DFT results

Task: estimate the revTPSS result for hcp rhenium.
Answer: volume of the conventional unit cell (2 atoms) 29.04 Å³ and volume per atom 14.52 Å³